DFT results

crystal & space group & system & method & remark & result \\
\hline
K2AsS3 & C2/m & - & full matrix elements in PBEsol, on HSE06's bands & - & electron mobility from full matrix elements 8 cm²/(V s) \\
chalcopyrite AgGaS2 & I-42d & - & full matrix elements in PBEsol, on HSE06's bands & - & electron mobility from full matrix elements 500 cm²/(V s) \\
Ag2SiTe4Zn & I-4 & carriers: electrons & full matrix elements in PBEsol, on HSE06's bands & not converged & electron mobility from full matrix elements 1800 cm²/(V s) \\
cubic GaP & - & - & full matrix elements in PBEsol, on HSE06's bands & - & electron mobility from full matrix elements 320 cm²/(V s); hole mobility from full matrix elements 290 cm²/(V s) \\